{"compound": "fluorite-type lutetium dihydride", "method": "anisotropic Eliashberg theory in PBEsol", "superconducting critical temperature Tc (anisotropic Migdal–Eliashberg) [K]": 0.0}